First-principles data

| Formula | Space group | Theory | Result |
|---|---|---|---|
| ordered Hf0.5Zr0.5O2 | Pc | DFT (r2SCAN) | unit cell volume 140.0 Å³; number of atoms in the cell 12 |
| TiSeN2S | I-4m2 | PET-OMat-S (machine-learned potential) | unit cell volume 145.5 Å³; number of atoms in the cell 10 |
| U2PdC2 | I4/mmm | r2SCAN+rVV10 | unit cell volume (10 atoms) 157.0 Å³ |
| Ag2AuSb4 | C2/m | DFT (r2SCAN) | unit cell volume 350.3 Å³; number of formula units Z 2 |
| PtNiGe2 | Pmn2_1 | DFT (PBE) | unit cell volume 125.1 Å³; number of formula units Z 2 |
| La3O4I | P4/mmm | r2SCAN+rVV10 | unit cell volume (Z = 1) 165.1 Å³; volume per atom 20.64 Å³ |
| AgBi2PtO6 | R3 | DFT (r2SCAN) | unit cell volume (hexagonal axes) 432.0 Å³; number of formula units Z 3; volume per atom 14.40 Å³ |
| CoNi12Cu3 | P4/mmm | DFT (PBEsol) | unit cell volume 168.5 Å³; number of formula units Z 1 |
| BeP | C2/m | PET-OMat-S (machine-learned potential) | unit cell volume (8 atoms) 98.01 Å³ |
| CaTiO3 | Cmcm | DFT (r2SCAN) | unit cell volume 450.0 Å³; number of formula units Z 8 |
| CaCu2Sn2 | C2/m | DFT (r2SCAN) | unit cell volume (Z = 2) 211.1 Å³; volume per atom 21.11 Å³ |
| TiMoPt2Al4 | Pmm2 | MACE-MPA-0 (machine-learned potential) | unit cell volume (Z = 1) 124.3 Å³ |
| ordered KMgSb0.5As0.5 | Imma | DFT (PBEsol) | unit cell volume 696.6 Å³; number of atoms in the cell 24 |
| MnNb4Te4 | P4/m | DFT (r2SCAN) | unit cell volume 566.8 Å³; number of formula units Z 2 |
| KI3Br3 | P1 | r2SCAN+rVV10 | unit cell volume (14 atoms) 531.0 Å³; volume per atom 37.93 Å³ |
| ordered Si0.5Ge2.5N4 | Pm | DFT (PBEsol) | unit cell volume (14 atoms) 168.7 Å³ |
| ScGa2AlN4 | Cm | SevenNet-l3i5 (machine-learned potential) | unit cell volume 159.1 Å³; number of formula units Z 2 |
| C6H4N2O4 | P21/c | rVV10 | unit cell volume 324.3 Å³; number of atoms in the cell 32 |
| RbKMg2Sb2 | P4mm | DFT (r2SCAN) | unit cell volume 199.0 Å³; number of formula units Z 1; volume per atom 33.17 Å³ |
| Ba4Cu3Au | Pmm2 | DFT (r2SCAN) | unit cell volume (8 atoms) 267.9 Å³ |
| Ti6GaSn | P-6m2 | DFT (PBEsol) | unit cell volume (Z = 1) 132.7 Å³; volume per atom 16.59 Å³ |
| V2AuGe | I4/mmm | DFT (r2SCAN) | unit cell volume 120.5 Å³; number of atoms in the cell 8 |
| Au2NbGa | P4/mmm | DFT (r2SCAN) | unit cell volume 68.36 Å³; number of atoms in the cell 4 |
| InAsSe3 | Cmc2_1 | r2SCAN+rVV10 | unit cell volume (20 atoms) 495.0 Å³ |
| Lu5Pd2Au | P4/ncc | DFT (r2SCAN) | unit cell volume 737.9 Å³; number of atoms in the cell 32; volume per atom 23.06 Å³ |
| CaPtAs | P-6m2 | DFT (r2SCAN) | unit cell volume 63.90 Å³; number of atoms in the cell 3; volume per atom 21.30 Å³ |
| PdPtGe2 | Pmn2_1 | MACE-MPA-0 (machine-learned potential) | unit cell volume (Z = 2) 133.1 Å³; volume per atom 16.63 Å³ |
| MnAl2S2Se2 | P1 | DFT (LDA) | unit cell volume (Z = 1) 152.2 Å³ |
| Zr6CuBi2 | P-62m | DFT (r2SCAN) | unit cell volume 202.0 Å³; number of formula units Z 1 |
| PtAu4Cu3 | Pmmm | PET-OMat-S (machine-learned potential) | unit cell volume (8 atoms) 123.6 Å³ |
| Be3La2Sb4 | P-6m2 | DFT (PBE) | unit cell volume (Z = 1) 266.9 Å³ |
| Mg6AuPd | P4/mmm | EAM (force field) | unit cell volume (8 atoms) 163.3 Å³ |